Simulation summary

* Ra2SrMoO6 (R-3): HSE06 conventional cell volume (hexagonal axes) 485.4 Å³, number of formula units Z 3
* AlNb2HfC4 (Pmmm, no. 47): PET-OMAD-S (machine-learned potential) conventional cell volume (8 atoms) 87.96 Å³, volume per atom 10.99 Å³
* TiGe2O6 (P42/mnm): r²SCAN+U+rVV10 volume of the conventional unit cell 173.7 Å³, number of formula units Z 2
* ordered Sc2Te2.5Se0.5 (C2, no. 5): r²SCAN volume of the conventional unit cell (20 atoms) 590.6 Å³